DFT results

KBeSb [P6_3/mmc, No. 194] by WC → unit cell volume 162.3 Å³, number of formula units Z 2
Cs2PtH4 [I4/mmm, No. 139] by LDA → cell volume V (14 atoms) 305.1 Å³, volume per atom 21.79 Å³
K2PdCl4 (potassium palladium(II) chloride) [P4/mmm, No. 123] by MS-B86bl → unit cell volume (7 atoms) 231.8 Å³
CuO (copper(II) oxide) [I4_1/acd, No. 142] by r2SCAN+U+rVV10 → unit cell volume 307.2 Å³, number of atoms in the cell 32
TiNb2Fe2Pd [I4mm] by GAM → unit cell volume (24 atoms) 351.0 Å³
Sc3GeN2 [C2/m, No. 12] by r²SCAN → cell volume 339.6 Å³, number of formula units Z 4
MnFe2Al3 [P4/mmm, No. 123] by PBEsol → unit cell volume (Z = 1) 71.09 Å³
Pd3Ni5Ge2Si2 [P3m1, No. 156] by PET-OMat-S (machine-learned potential) → unit cell volume (12 atoms) 156.7 Å³